formula & space group & functional & resistivity–mean free path product along the worst axis [×10⁻¹⁶ Ω m²] \\
\hline
CaCu2AlS4 & I-42m & DFT-r2SCAN & 277 \\